{"compound": "Rb6CdO4", "space_group": "P63mc", "method": "r²SCAN", "volume of the conventional unit cell [Å³]": 494.3, "number of atoms in the cell": 22}
{"compound": "tetragonal Nb2Se", "space_group": "P4/nmm", "method": "rev-vdW-DF2", "cell volume V [Å³]": 114.8, "number of atoms in the cell": 6}
{"compound": "tetragonal WSe2", "space_group": "P42/mnm", "method": "GGA-PBEsol", "conventional cell volume (Z = 2) [Å³]": 125.2, "volume per atom [Å³]": 20.86}
{"compound": "orthorhombic LaEr3CO4", "space_group": "Cmc21", "method": "GGA-PBE", "cell volume [Å³]": 540.7, "number of atoms in the cell": 36}
{"compound": "orthorhombic Zr5Ir", "space_group": "Cmmm", "method": "r²SCAN", "unit cell volume (Z = 2) [Å³]": 247.1}
{"compound": "orthorhombic Nd2Ir2O7", "space_group": "Imm2", "method": "r²SCAN", "volume of the unit cell [Å³]": 559.2, "number of formula units Z": 4}
{"compound": "tetragonal Ti2ZnRh5", "space_group": "I4/mmm", "method": "r²SCAN", "unit-cell volume [Å³]": 223.5, "number of atoms in the cell": 16}
{"compound": "chalcopyrite CdSnAs2", "space_group": "I-42d", "method": "GGA-PBE", "cell volume V (Z = 4) [Å³]": 470.7}